{"compound": "Hf4AlB2Te", "space_group": "#187", "method": "LAK", "volume of the unit cell [Å³]": 149.3, "number of atoms in the cell": 8, "volume per atom [Å³]": 18.66}
{"compound": "YScSe3", "space_group": "Fddd", "method": "r²SCAN+rVV10", "unit cell volume (80 atoms) [Å³]": 2116}
{"compound": "CsTlO2", "space_group": "#166", "method": "r²SCAN+D4", "cell volume V (hexagonal axes) [Å³]": 218.0, "number of atoms in the cell": 12, "volume per atom [Å³]": 18.17}
{"compound": "β-NiAs2", "method": "MACE-MPA-0 (machine-learned potential)", "cell volume (6 atoms) [Å³]": 99.77, "volume per atom [Å³]": 16.63}
{"compound": "Sr2ZnO2Cl2", "space_group": "#12", "method": "PBEsol", "volume of the conventional unit cell [Å³]": 277.1, "number of atoms in the cell": 14}
{"compound": "Ag3PSe4", "space_group": "#215", "method": "r²SCAN", "unit cell volume [Å³]": 202.1, "number of atoms in the cell": 8}
{"compound": "BiNiO(AsO4)", "space_group": "#2", "method": "r²SCAN+U", "unit cell volume [Å³]": 209.1, "number of formula units Z": 2, "volume per atom [Å³]": 13.07}
{"compound": "In5Ga3N8", "space_group": "#21", "method": "r²SCAN", "unit cell volume [Å³]": 368.4, "number of formula units Z": 2, "volume per atom [Å³]": 11.51}